Computed values

formula	symmetry	functional	acoustic-mode share of the resistance to electron transport, to the nearest 5 percent [%]	electron momentum relaxation time [fs]	mobility of electrons along the most favourable axis, calculated with full matrix elements [cm² V⁻¹ s⁻¹]	abs(S) at n$_e$ = 10¹⁸ cm⁻³ (same model) [uV/K]	electron density-of-states effective mass (HSE06) [m0]	product of the electron mobility and the 3/2 power of the relative DOS effective mass [cm² V⁻¹ s⁻¹]
diamond cubic elemental silicon	#227	PBEsol, with HSE06's band energies	65	240	1500	430	1.07	1700